DFT results

crystal & symmetry & theory & result \\
\hline
Pd2DyGe2 & No. 139 & r2SCAN meta-GGA & energy above hull (E$_{hull}$) 0.0 meV/atom; electronic density of states at the Fermi level N(E$_{F}$) 0.46 per eV per atom; unenhanced Sommerfeld coefficient γ 5.40 mJ/(mol K²); ρ$_{calc}$ 9.56 g/cm^3 \\
La$_{6}$YSc & P4/mmm & r2SCAN meta-GGA & energy above hull (E$_{hull}$) 31 meV/atom; cohesive energy (E$_{coh}$) 3.94 eV/atom; electronic density of states at the Fermi level N(E$_{F}$) 1.18 per eV per atom; unenhanced Sommerfeld coefficient γ 22.24 mJ/(mol K²); ρ$_{calc}$ 5.67 g/cm^3 \\
Ca$_{2}$Cu$_{4}$Si$_{3}$P & P4mm & r2SCAN meta-GGA & energy above hull (E$_{hull}$) 15 meV/atom; cohesive energy (E$_{coh}$) 4.23 eV/atom; electronic density of states at the Fermi level N(E$_{F}$) 0.26 per eV per atom; unenhanced Sommerfeld coefficient γ 6.2 mJ/(mol K²); ρ$_{calc}$ 4.72 g/cm^3 \\
Pd6BP & P-31c & r2SCAN meta-GGA & energy above hull (E$_{hull}$) 35 meV/atom; cohesive energy (E$_{coh}$) 4.63 eV/atom; electronic density of states at the Fermi level N(E$_{F}$) 0.42 per eV per atom; unenhanced Sommerfeld coefficient γ 8.00 mJ/(mol K²); ρ$_{calc}$ 9.79 g/cm^3 \\
Sn$_{5}$SbTe$_{4}$ & I4/m & r²SCAN+rVV10 & energy above hull (E$_{hull}$) 16 meV/atom; cohesive energy (E$_{coh}$) 3.23 eV/atom; electronic density of states at the Fermi level N(E$_{F}$) 0.36 per eV per atom; unenhanced Sommerfeld coefficient γ 8.4 mJ/(mol K²); ρ$_{calc}$ 6.60 g/cm^3; E$_{form}$ (SOC) -0.204 eV/atom \\
Mg$_{5}$Au$_{2}$Sn$_{2}$ & Cmce & r2SCAN meta-GGA & energy above hull (E$_{hull}$) 98 meV/atom; cohesive energy (E$_{coh}$) 2.75 eV/atom; electronic density of states at the Fermi level N(E$_{F}$) 0.31 per eV per atom; unenhanced Sommerfeld coefficient γ 6.66 mJ/(mol K²); ρ$_{calc}$ 6.34 g/cm^3; E$_{form}$ (SOC) -0.324 eV/atom \\
La$_{3}$NiWO$_{6}$S$_{3}$ & P6$_{3}$/m & r2SCAN meta-GGA & energy above hull (E$_{hull}$) 0.0 meV/atom; cohesive energy (E$_{coh}$) 6.25 eV/atom; electronic density of states at the Fermi level N(E$_{F}$) 0.09 per eV per atom; unenhanced Sommerfeld coefficient γ 2.8 mJ/(mol K²); ρ$_{calc}$ 6.67 g/cm^3; E$_{form}$ (SOC) -2.655 eV/atom \\
BaCu2As2 & I4/mmm & r2SCAN meta-GGA & energy above hull (E$_{hull}$) 8 meV/atom; cohesive energy (E$_{coh}$) 3.73 eV/atom; electronic density of states at the Fermi level N(E$_{F}$) 0.48 per eV per atom; unenhanced Sommerfeld coefficient γ 5.65 mJ/(mol K²); ρ$_{calc}$ 6.61 g/cm^3 \\
Fe$_{2}$Pt$_{8}$Zn & C2/m & r2SCAN meta-GGA & energy above hull (E$_{hull}$) 55 meV/atom; cohesive energy (E$_{coh}$) 5.40 eV/atom; electronic density of states at the Fermi level N(E$_{F}$) 0.64 per eV per atom; unenhanced Sommerfeld coefficient γ 16.6 mJ/(mol K²); ρ$_{calc}$ 17.83 g/cm^3; E$_{form}$ (SOC) -0.270 eV/atom \\
AgGa$_{11}$Sn & C2/m & r2SCAN meta-GGA & energy above hull (E$_{hull}$) 175 meV/atom; cohesive energy (E$_{coh}$) 2.70 eV/atom; electronic density of states at the Fermi level N(E$_{F}$) 0.36 per eV per atom; unenhanced Sommerfeld coefficient γ 11.0 mJ/(mol K²); ρ$_{calc}$ 6.53 g/cm^3; E$_{form}$ (SOC) 0.174 eV/atom \\
Sc4W2Al3C3 & C2/c & r2SCAN meta-GGA & energy above hull (E$_{hull}$) 0.0 meV/atom; cohesive energy (E$_{coh}$) 6.01 eV/atom; electronic density of states at the Fermi level N(E$_{F}$) 0.40 per eV per atom; unenhanced Sommerfeld coefficient γ 11.3 mJ/(mol K²); ρ$_{calc}$ 5.96 g/cm^3; E$_{form}$ (SOC) -0.531 eV/atom \\
Th2ZrB6C3 & P6/mmm & r2SCAN meta-GGA & energy above hull (E$_{hull}$) 0.0 meV/atom; cohesive energy (E$_{coh}$) 7.14 eV/atom; electronic density of states at the Fermi level N(E$_{F}$) 0.26 per eV per atom; unenhanced Sommerfeld coefficient γ 7.4 mJ/(mol K²); ρ$_{calc}$ 7.96 g/cm^3; E$_{form}$ (SOC) -0.667 eV/atom \\
Cu4Au4Zn & I4/mmm & r2SCAN meta-GGA & energy above hull (E$_{hull}$) 9 meV/atom; cohesive energy (E$_{coh}$) 3.50 eV/atom; electronic density of states at the Fermi level N(E$_{F}$) 0.28 per eV per atom; unenhanced Sommerfeld coefficient γ 5.94 mJ/(mol K²); ρ$_{calc}$ 14.12 g/cm^3; E$_{form}$ (SOC) -0.095 eV/atom \\
Mg$_{6}$Ir$_{7}$Al$_{16}$ & Fm$\bar{3}$m & r2SCAN meta-GGA & energy above hull (E$_{hull}$) 0.0 meV/atom; cohesive energy (E$_{coh}$) 4.75 eV/atom; electronic density of states at the Fermi level N(E$_{F}$) 0.40 per eV per atom; unenhanced Sommerfeld coefficient γ 27.5 mJ/(mol K²); ρ$_{calc}$ 6.93 g/cm^3; E$_{form}$ (SOC) -0.695 eV/atom \\
Sc$_{5}$TiAl$_{4}$ & P4/mmm & r2SCAN meta-GGA & energy above hull (E$_{hull}$) 40 meV/atom; cohesive energy (E$_{coh}$) 4.29 eV/atom; electronic density of states at the Fermi level N(E$_{F}$) 0.48 per eV per atom; unenhanced Sommerfeld coefficient γ 11.4 mJ/(mol K²); ρ$_{calc}$ 3.22 g/cm^3 \\
HfCrMn & Imma & r2SCAN meta-GGA & energy above hull (E$_{hull}$) 38 meV/atom; cohesive energy (E$_{coh}$) 4.42 eV/atom; electronic density of states at the Fermi level N(E$_{F}$) 0.81 per eV per atom; unenhanced Sommerfeld coefficient γ 5.73 mJ/(mol K²); ρ$_{calc}$ 9.96 g/cm^3; E$_{form}$ (SOC) -0.062 eV/atom \\